Simulation summary

GaSb by revPBE+D3 -> conventional cell volume 227.2 Å³, number of atoms in the cell 8
Ag7Cu2 (space group C2/m, monoclinic) by HSE06 hybrid DFT -> conventional cell volume 296.6 Å³, number of formula units Z 2
CaSbO3 (space group R-3) by r2SCAN+D3(BJ) -> conventional cell volume (hexagonal axes) 417.0 Å³, number of formula units Z 6
Ru2Co4PtGeSi4 (space group I4mm, tetragonal) by GGA-PBEsol -> conventional cell volume 281.9 Å³, number of atoms in the cell 24
FeF3 (space group Cmmm) by r2SCAN meta-GGA -> conventional cell volume 246.2 Å³, number of formula units Z 4, volume per atom 15.39 Å³
AuInSn (space group F-43m, cubic) by SCAN+rVV10 -> conventional cell volume (12 atoms) 281.1 Å³, volume per atom 23.42 Å³
Hf4N3 (space group R-3m) by r2SCAN meta-GGA -> conventional cell volume (hexagonal axes, 21 atoms) 277.8 Å³
YMnTeO6 (space group C2/c, monoclinic) by PBE+U -> conventional cell volume (Z = 4) 461.9 Å³, volume per atom 12.83 Å³